AM05 run on Ga3ZnCa (space group I-4m2, no. 119) finished: unit-cell volume = 187.6 Å³, number of atoms in the cell = 10
optB88-vdW run on ordered Cd0.8Zn0.2S (space group I-4m2, no. 119) finished: unit-cell volume = 491.7 Å³, number of atoms in the cell = 20